First-principles data

SrCaSc4O8 (space group F-43m) (+0.75% biaxial strain in the (110) plane) was studied in r2SCAN meta-GGA, where its softest optical mode frequency at q = 0 (negative if unstable) equals 153.2 cm-1.
Within PET-MAD-S 1.6 (machine-learned potential), RuCu₈ (space group I4/mmm, No. 139) (at 12 gigapascals) is found to have a softest optical mode frequency at q = 0 (negative if unstable) of 150.3 cm-1.
Within DFT (PBEsol), half-Heusler MgPtSb (space group F4̄3m, No. 216) is found to have a softest optical mode frequency at q = 0 (negative if unstable) of 137.2 cm-1.
Within MACE-MPA-0 (machine-learned potential), Mg2Hg2Se3Te (space group R3m) is found to have a softest optical mode frequency at q = 0 (negative if unstable) of 20.66 cm-1.
Within rVV10, LaSc2H3At6 (space group Cm) is found to have a softest optical mode frequency at q = 0 (negative if unstable) of 48.79 cm-1.
Within DFT (PBEsol), Hg3SSe2 (space group P3m1) is found to have a softest optical mode frequency at q = 0 (negative if unstable) of 16.37 cm-1.
HgGa2Se4 (space group P-42m) was studied in PET-OMat-S (machine-learned potential), where its softest optical mode frequency at q = 0 (negative if unstable) equals 38.83 cm-1.
TaIr₂B₄ (space group Immm, No. 71) was studied in r2SCAN meta-GGA, where its softest optical mode frequency at q = 0 (negative if unstable) equals 64.95 cm-1.
Within MACE-MPA-0 (machine-learned potential), Mg₂NiO₄ (space group Cmmm, No. 65) is found to have a softest optical mode frequency at q = 0 (negative if unstable) of 179.7 cm-1.
Within DFT (PBEsol), MgRuAs (space group P-62m) is found to have a softest optical mode frequency at q = 0 (negative if unstable) of 132.9 cm-1.
Within r2SCAN meta-GGA, MgY₃N (space group Pm3̄m, No. 221) (+1.5% equibiaxial strain in (001)) is found to have a softest optical mode frequency at q = 0 (negative if unstable) of 117.2 cm-1.
Within DFT (PBEsol), La₂NiN₂ (space group I4/mmm, No. 139) is found to have a softest optical mode frequency at q = 0 (negative if unstable) of 108.9 cm-1.
Within MACE-MPA-0 (machine-learned potential), MgZn5O6 (space group P-3m1) is found to have a softest optical mode frequency at q = 0 (negative if unstable) of 63.74 cm-1.
CdHgMg₄S₆ (space group P3m1, No. 156) was studied in PET-OMat-S (machine-learned potential), where its softest optical mode frequency at q = 0 (negative if unstable) equals 27.48 cm-1.
Zr₂CO (space group R3̄m, No. 166) was studied in SevenNet-0 (machine-learned potential), where its softest optical mode frequency at q = 0 (negative if unstable) equals 146.9 cm-1.
NaScMnCl₆ (space group P312, No. 149) was studied in HSE06 hybrid DFT, where its softest optical mode frequency at q = 0 (negative if unstable) equals 71.76 cm-1.
Within r2SCAN meta-GGA, BaMgAg₂Al₂ (space group P3̄m1, No. 164) is found to have a softest optical mode frequency at q = 0 (negative if unstable) of 69.14 cm-1.
KTlBa2Br6 (space group R3) was studied in DFT (PBEsol), where its softest optical mode frequency at q = 0 (negative if unstable) equals 32.58 cm-1, its average high-frequency dielectric constant equals 3.103, its zero-frequency electronic refractive index (directional average) equals 1.761 and its double refraction (n_e − n_o) equals -0.024.
Cu₂HgGeSe₂Te₂ (space group Fmm2, No. 42) was studied in PET-OMAD-S (machine-learned potential), where its softest optical mode frequency at q = 0 (negative if unstable) equals 29.55 cm-1.
Within PET-OMat-S (machine-learned potential), AgCdScSe3 (space group Cm) is found to have a softest optical mode frequency at q = 0 (negative if unstable) of 28.59 cm-1.
Within DFT (PBEsol), chalcopyrite cadmium germanium arsenide (uniaxial [110] strain of -3%) is found to have a softest optical mode frequency at q = 0 (negative if unstable) of 40.03 cm-1.
LaFCl2 (space group C2/c) was studied in DFT (PBEsol), where its softest optical mode frequency at q = 0 (negative if unstable) equals 50.45 cm-1.
Sr₂MgSb₂ (space group Cmc2₁, No. 36) was studied in PET-MAD-S 1.6 (machine-learned potential), where its softest optical mode frequency at q = 0 (negative if unstable) equals 60.89 cm-1.
Within DFT (PBEsol), AuCu₅Ga₂ (space group I4/mmm, No. 139) is found to have a softest optical mode frequency at q = 0 (negative if unstable) of 61.70 cm-1, a phonon-limited basal-plane resistivity at 300 K of 6.386 μΩ·cm, a phonon-limited resistivity along the c axis at 300 K of 8.165 μΩ·cm, an electron-phonon coupling strength λ of 0.371 and an average distance an electron travels between collisions at 300 K of 12.07 nm.